1. trigonal FeTi₃S₆ (space group P3̄1c): r2SCAN meta-GGA unit cell volume (Z = 2) 360.6 Å³, volume per atom 18.03 Å³
2. Ca2HfZrN4 (space group P2/m): DFT (PBEsol) volume of the conventional unit cell 103.0 Å³, number of formula units Z 1, volume per atom 12.87 Å³
3. tetragonal Rh₅AgIn₄ (space group P4/mmm): r2SCAN meta-GGA unit cell volume 162.7 Å³, number of atoms in the cell 10
4. orthorhombic Ti₄Zr₄Bi₃Sb (space group Amm2): SOGGA unit-cell volume (24 atoms) 505.1 Å³
5. K3Ag3P2 (space group R-3m): r2SCAN+D4 unit cell volume (hexagonal axes) 623.2 Å³, number of formula units Z 3
6. orthorhombic YTiC₄ (space group Pmmm): DFT (PBEsol) volume of the unit cell 55.79 Å³, number of atoms in the cell 6
7. Cu3GeO5 (space group P-1): r2SCAN meta-GGA volume of the conventional unit cell (72 atoms) 735.1 Å³
8. Cr2WTe6 (space group P21/m): DFT (PBE) unit cell volume (18 atoms) 525.1 Å³
9. L11 NiCu: DFT (PBE) unit-cell volume (hexagonal axes) 67.96 Å³, number of formula units Z 3, volume per atom 11.33 Å³
10. rhombohedral In₂O₃ (space group R3m): DFT (PBEsol) unit cell volume (hexagonal axes) 201.9 Å³, number of formula units Z 3
11. rhombohedral Ga₂Se₃ (space group R3̄c): DFT (PBEsol) cell volume (hexagonal axes) 639.9 Å³, number of atoms in the cell 30, volume per atom 21.33 Å³
12. orthorhombic Ti₂CoP (space group Amm2): r2SCAN meta-GGA conventional cell volume (Z = 2) 109.7 Å³
13. tetragonal CaSnO₂ (space group P4mm): DFT (PBEsol) unit cell volume (4 atoms) 69.96 Å³
14. B2 TiNi: r2SCAN-L volume of the unit cell (2 atoms) 26.94 Å³
15. orthorhombic AuSn₂Sb₂ (space group Aea2): SevenNet-l3i5 (machine-learned potential) conventional cell volume 530.4 Å³, number of atoms in the cell 20
16. tetragonal InPO₄ (space group I4₁/amd): r2SCAN meta-GGA cell volume 264.0 Å³, number of atoms in the cell 24
17. Al4C3 (space group C2/m): r2SCAN meta-GGA volume of the conventional unit cell (14 atoms) 160.0 Å³, volume per atom 11.43 Å³
18. tetragonal Mo (space group I4/mmm): MACE-MPA-0 (machine-learned potential) volume of the unit cell 31.91 Å³, number of atoms in the cell 2
19. orthorhombic Nd₂Cu₂O₅ (space group Pbam): r2SCAN meta-GGA volume of the conventional unit cell (18 atoms) 214.9 Å³
20. AgI (space group Cmcm): PET-MAD-S 1.6 (machine-learned potential) volume of the conventional unit cell (Z = 4) 227.8 Å³
21. ZrPt2In (space group Pmmm): r2SCAN meta-GGA unit cell volume 74.10 Å³, number of atoms in the cell 4
22. triclinic AgCoF₆ (space group P1̄): r2SCAN+U unit cell volume 104.8 Å³, number of formula units Z 1, volume per atom 13.10 Å³
23. rhombohedral Zn₄Se₃S (space group R3m): HSE06 hybrid DFT unit-cell volume (hexagonal axes) 536.2 Å³, number of formula units Z 3
24. monoclinic Ir₂PtCoSi₄ (space group Pm): DFT-LDA volume of the conventional unit cell 107.9 Å³, number of atoms in the cell 8
25. rhombohedral CuNbO₃ (space group R3̄): r2SCAN meta-GGA volume of the unit cell (hexagonal axes) 341.1 Å³, number of atoms in the cell 30, volume per atom 11.37 Å³
26. trigonal Pb₂Zn₃SnS₆ (space group P3m1): DFT (PBEsol) cell volume V (Z = 1) 256.7 Å³
27. trigonal SnSi₃CGe₃ (space group P3m1): PET-OMAD-S (machine-learned potential) unit-cell volume 158.0 Å³, number of atoms in the cell 8
28. orthorhombic Ag₂HgSnS₂Te₂ (space group Fmm2): DFT (PBEsol) volume of the unit cell (Z = 4) 901.3 Å³, volume per atom 28.17 Å³
29. trigonal MnAs₂O₆ (space group P3̄1m): MACE-MPA-0 (machine-learned potential) cell volume 100.2 Å³, number of formula units Z 1, volume per atom 11.13 Å³
30. Zn4S3Se (space group P3m1): PET-OMat-S+D3(BJ) (machine-learned potential) conventional cell volume (8 atoms) 162.1 Å³, volume per atom 20.26 Å³
31. Sn5Bi (space group R-3m): PET-OMat-S (machine-learned potential) volume of the conventional unit cell (hexagonal axes, Z = 3) 571.0 Å³, volume per atom 31.72 Å³
32. rhombohedral TiV₂Ru₅Ge₂ (space group R3m): r2SCAN meta-GGA unit-cell volume (hexagonal axes, Z = 3) 407.1 Å³